formula & symmetry & functional & result \\
\hline
Rh$_2$TiSc & #123 & DFT (r2SCAN) & average partial charge on scandium by Bader partitioning 1.55 e; average partial charge on titanium by Bader partitioning 1.50 e; average partial charge on rhodium by Bader partitioning -1.52 e \\
D03 Mg$_3$Nd & - & DFT (r2SCAN) & average partial charge on neodymium by Bader partitioning 0.51 e; average partial charge on magnesium by Bader partitioning -0.17 e \\
H-type La2Si2O7 & P-1 & DFT (r2SCAN) & average partial charge on lanthanum by Bader partitioning 2.27 e; average partial charge on silicon by Bader partitioning 3.31 e; average partial charge on oxygen by Bader partitioning -1.59 e \\
PbHgCa & #194 & DFT (r2SCAN) & average partial charge on calcium by Bader partitioning 1.40 e; average partial charge on mercury by Bader partitioning -0.71 e; average partial charge on lead by Bader partitioning -0.69 e \\
Ca2Ag4Ga3Al & P-4m2 & DFT (r2SCAN) & average partial charge on calcium by Bader partitioning 1.42 e; average partial charge on silver by Bader partitioning -0.88 e; average partial charge on gallium by Bader partitioning -0.12 e; average partial charge on aluminum by Bader partitioning 1.06 e \\
ZrPdZn2 & F-43m & DFT (r2SCAN) & average partial charge on zirconium by Bader partitioning 1.53 e; average partial charge on palladium by Bader partitioning -1.21 e; average partial charge on zinc by Bader partitioning -0.16 e \\
Sn$_6$Pd$_5$Mg$_4$ & #160 & DFT (r2SCAN) & average partial charge on magnesium by Bader partitioning 1.58 e; average partial charge on palladium by Bader partitioning -1.41 e; average partial charge on tin by Bader partitioning 0.12 e \\
Au$_5$Ag$_2$Ge$_2$ & #2 & DFT (r2SCAN) & average partial charge on silver by Bader partitioning 0.22 e; average partial charge on gold by Bader partitioning -0.27 e; average partial charge on germanium by Bader partitioning 0.46 e \\